- AlB3SbAs3 (Pm): DFT (r2SCAN) frequency of the lowest Γ-point optical mode (negative values denote imaginary frequencies) 86.47 cm-1
- rhombohedral ZnSnSe₂ (R3m, #160), at 1 GPa: PET-OMat-S+D3(BJ) (machine-learned potential) frequency of the lowest Γ-point optical mode (negative values denote imaginary frequencies) 37.77 cm-1
- cubic PbOs₂Ti (Fm3̄m, #225): DFT-PBEsol frequency of the lowest Γ-point optical mode (negative values denote imaginary frequencies) 156.8 cm-1
- trigonal Bi₂O₂S (P3̄m1, #164), -1% equibiaxial strain in (0001): AM05 frequency of the lowest Γ-point optical mode (negative values denote imaginary frequencies) 71.91 cm-1
- WC-type ZrTe, +2.4% equibiaxial strain in (101̄0): DFT-PBEsol frequency of the lowest Γ-point optical mode (negative values denote imaginary frequencies) 193.3 cm-1
- tetragonal CoTi₂ (I4/mcm, #140): BEEF-vdW frequency of the lowest Γ-point optical mode (negative values denote imaginary frequencies) 123.8 cm-1
- orthorhombic Na₄CsCl₅ (Immm, #71): DFT-PBEsol frequency of the lowest Γ-point optical mode (negative values denote imaginary frequencies) -53.72 cm-1, average electronic part of the relative permittivity 2.564, directionally averaged long-wavelength refractive index 1.601
- C18H10Cl2P2O4 (P21/c): r2SCAN+D3(BJ) frequency of the lowest Γ-point optical mode (negative values denote imaginary frequencies) 32.10 cm-1
- hexagonal ZnPd₂Zr (P6₃/mmc, #194): DFT-PBEsol frequency of the lowest Γ-point optical mode (negative values denote imaginary frequencies) 69.95 cm-1, e-ph resistivity at 300 K (I ∥ ab) 22.11 μΩ-cm, phonon-limited resistivity along the c axis at 300 K 21.55 μΩ-cm, e-ph coupling constant 0.370, mean free path of electrons at 300 K 6.332 nm
- B20 MnSi (P2₁3, #198), +2.25% equibiaxial strain in (001): PET-OMat-S (machine-learned potential) frequency of the lowest Γ-point optical mode (negative values denote imaginary frequencies) 186.3 cm-1
- orthorhombic MoRuV₆ (Amm2, #38): DFT-PBEsol frequency of the lowest Γ-point optical mode (negative values denote imaginary frequencies) 197.9 cm-1, e-ph coupling constant 0.477, mean free path of electrons at 300 K 5.322 nm
- tetragonal AlFe₈ (I4/mmm, #139): DFT-PBEsol frequency of the lowest Γ-point optical mode (negative values denote imaginary frequencies) 125.9 cm-1
- trigonal CuMgNaF₆ (P312, #149): vdW-DF-C09 frequency of the lowest Γ-point optical mode (negative values denote imaginary frequencies) 108.0 cm-1
- NiSn (P63/mmc): DFT (r2SCAN) frequency of the lowest Γ-point optical mode (negative values denote imaginary frequencies) 135.3 cm-1
- tetragonal VTiGe (I4/mmm, #139): hybrid DFT (HSE06) frequency of the lowest Γ-point optical mode (negative values denote imaginary frequencies) 138.5 cm-1
- orthorhombic AlGaPSb (Pmm2, #25): PET-MAD-S 1.6 (machine-learned potential) frequency of the lowest Γ-point optical mode (negative values denote imaginary frequencies) 80.14 cm-1, average lattice thermal conductivity at 300 K 27.78 W m-1 K-1, average κ_L at 300 K (isotopically pure) 28.55 W m-1 K-1
- rhombohedral InCsC₂S₆ (R3̄, #148): DFT-PBEsol frequency of the lowest Γ-point optical mode (negative values denote imaginary frequencies) 26.46 cm-1
- cubic InPtRhMn (F4̄3m, #216): DFT-PBEsol frequency of the lowest Γ-point optical mode (negative values denote imaginary frequencies) 126.7 cm-1
- rhombohedral AgLuSSe (R3̄m, #166): DFT (r2SCAN) frequency of the lowest Γ-point optical mode (negative values denote imaginary frequencies) 48.12 cm-1, average electronic part of the relative permittivity 7.585, directionally averaged long-wavelength refractive index 2.754
- orthorhombic PdCa₂O₄ (Cmmm, #65): vdW-DF3-opt1 frequency of the lowest Γ-point optical mode (negative values denote imaginary frequencies) 124.2 cm-1
- Ga2Al (P4/mmm): DFT-PBEsol frequency of the lowest Γ-point optical mode (negative values denote imaginary frequencies) 53.65 cm-1
- monoclinic Ag₂CaP (Cm, #8): HISS frequency of the lowest Γ-point optical mode (negative values denote imaginary frequencies) 55.64 cm-1
- monoclinic CrNb₆ (C2/m, #12): hybrid DFT (HSE06) frequency of the lowest Γ-point optical mode (negative values denote imaginary frequencies) 87.35 cm-1
- MoSbAs (Cmc21): DFT-PBEsol frequency of the lowest Γ-point optical mode (negative values denote imaginary frequencies) 107.4 cm-1
- trigonal AlGa₅N₂P₄ (P3m1, #156): DFT (r2SCAN) frequency of the lowest Γ-point optical mode (negative values denote imaginary frequencies) 53.17 cm-1
- cubic KRbBr₂ (Fm3̄m, #225), using the RbKCl₂ cell parameters: hybrid DFT (HSE06) frequency of the lowest Γ-point optical mode (negative values denote imaginary frequencies) 105.1 cm-1
- orthorhombic PtTa (Amm2, #38): DFT-PBEsol frequency of the lowest Γ-point optical mode (negative values denote imaginary frequencies) 59.76 cm-1
- tetragonal In₂CuPSe₂ (I4̄m2, #119), at 2 GPa: WC frequency of the lowest Γ-point optical mode (negative values denote imaginary frequencies) 37.53 cm-1
- MgCd5Se4Te2 (P3m1): PET-OMat-S (machine-learned potential) frequency of the lowest Γ-point optical mode (negative values denote imaginary frequencies) 18.63 cm-1
- tetragonal Sn₄C₃Ge (I4̄2m, #121): DFT-PBEsol frequency of the lowest Γ-point optical mode (negative values denote imaginary frequencies) 92.96 cm-1
- rhombohedral Cd₄BeS₂Se₃ (R3m, #160): DFT-PBEsol frequency of the lowest Γ-point optical mode (negative values denote imaginary frequencies) 24.60 cm-1
- tetragonal SnSi₅ (I4̄m2, #119): GFN1-xTB (tight binding) frequency of the lowest Γ-point optical mode (negative values denote imaginary frequencies) 67.36 cm-1